r²SCAN gives Ru2Ba2Ge2C (space group C2/m) an energy above the ground-state hull of 0.0 meV atom⁻¹, a crystal binding energy relative to isolated atoms of 5.06 eV/atom, a density of states at the Fermi level of 0.32 per eV per atom, a band-structure Sommerfeld coefficient γ_band of 5.25 mJ/(mol K²) and a D_calc of 6.53 g/cc.